DFT results

Formula  Theory  Result
chernovite-(Y) (YAsO$_{4}$)  DFT-HSE06  theoretical band gap E$_{g}$ 6.19 eV
L12 Pt$_{3}$Cu  PET-OMAD-S (machine-learned potential)  shear sound speed (polycrystalline) 1.973 km s⁻¹; elastic Debye temperature θ$_{D}$ 273.3 K